When Pd₃Se [#63] is calculated with DFT-HSE06, the unit cell volume (16 atoms) is 263.8 Å³ and the volume per atom is 16.49 Å³.
We ran r2SCAN+rVV10 on KNa₂Ni₂N₂ [#127] and found that its volume of the conventional unit cell is 238.1 Å³, its number of atoms in the cell is 14 and its volume per atom is 17.01 Å³.
We ran DFT-r2SCAN on Zr₆Tl₂H [#225] and found that its unit cell volume is 721.8 Å³ and its number of formula units Z is 4.
We ran r2SCAN+U on olivine MnFeSiO₄ and found that its unit-cell volume (Z = 4) is 315.8 Å³ and its volume per atom is 11.28 Å³.
We ran DFT-PBEsol on Mg₂Cd₂Se₃S [#1] and found that its unit-cell volume is 203.9 Å³ and its number of atoms in the cell is 8.
We ran r2SCAN+rVV10 on TlC₄Cl [#1] and found that its volume of the conventional unit cell (18 atoms) is 310.0 Å³ and its volume per atom is 17.22 Å³.
When Rb [Fm-3m] is calculated with r2SCAN+rVV10, the volume of the unit cell (4 atoms) is 368.8 Å³.
We ran DFT-PBEsol on zinc blende GaP and found that its unit cell volume (8 atoms) is 160.5 Å³.
When CaEuFe₄Si₄ [#65] is calculated with DFT-HSE06 (remark: doubtful), the volume of the unit cell is 342.4 Å³, the number of formula units Z is 2 and the volume per atom is 17.12 Å³.
We ran DFT-PBEsol on Zn3Se2Te [F222] and found that its unit cell volume is 580.4 Å³ and its number of formula units Z is 4.
When Hf₂ZrGeO₈ [#121] is calculated with DFT-r2SCAN, the unit cell volume (Z = 2) is 261.1 Å³.
We ran r2SCAN+rVV10 on Ga₂GeSe [#122] and found that its volume of the unit cell (Z = 4) is 375.2 Å³.